First-principles data

crystal, space group, functional, remark, result
BaPt2Cu, R3m, r2SCAN meta-GGA, -, plasma frequency 4.21 eV; rms Fermi velocity 4.53 ×10⁵ m/s; resistivity times mean free path 15.0 ×10⁻¹⁶ Ω m²; lowest plasma frequency 2.50 eV; highest plasma frequency 4.85 eV; resistivity times mean free path along best axis 10.9 ×10⁻¹⁶ Ω m²
Mn4Co3Ni, P4/mmm, r2SCAN meta-GGA, -, volume 11.7 Å³ per atom
SrNiIn3, I4mm, r2SCAN meta-GGA, "metallic, and in good metals electrons carry most of the heat", bulk over shear modulus 2.44; longitudinal sound speed 3.64 km/s; transverse sound speed 1.88 km/s; mean sound speed 2.10 km/s; Debye temperature 216 K; minimum lattice thermal conductivity 0.49 W/(m K)
La2TiCuAs2O2, P-4m2, r2SCAN meta-GGA, -, states at the Fermi level per eV per atom of its element (La 5d) 0.099; states at the Fermi level per eV per atom of its element (La 4f) 0.024; states at the Fermi level per eV per atom of its element (Ti 3d) 1.20; states at the Fermi level per eV per atom of its element (Cu 3d) 0.052; states at the Fermi level per eV per atom of its element (As 4s) 0.003; states at the Fermi level per eV per atom of its element (As 4p) 0.064